Calculated properties

Q: What does PBEsol give for BaSrO2 in P4/mmm?
A: The unit-cell volume is 75.53 Å³ and the number of formula units Z is 1.

Q: What does r2SCAN give for Fe3Ir in Fm-3m?
A: The unit-cell volume is 203.5 Å³ and the number of atoms in the cell is 16.

Q: What does PBE give for columbium in Fm-3m?
A: The unit cell volume (4 atoms) is 75.78 Å³.

Q: What does r2SCAN give for CsNaRhH5 in Pma2?
A: The unit cell volume is 234.4 Å³ and the number of formula units Z is 2.

Q: What does r2SCAN give for GaBN2 in P-4m2?
A: The unit cell volume (4 atoms) is 33.70 Å³ and the volume per atom is 8.424 Å³.

Task: estimate the SevenNet-0 (machine-learned potential) result for RuIrPtNi in Pmmm.
Answer: volume of the unit cell (Z = 1) 55.25 Å³ and volume per atom 13.81 Å³

Q: What does PBE give for Pb2HfSnO6 in P4/mmm?
A: The volume of the unit cell (Z = 1) is 141.7 Å³.

Task: estimate the PBEsol+D3(BJ) result for BaZnAsF in P4/nmm.
Answer: unit cell volume (8 atoms) 160.4 Å³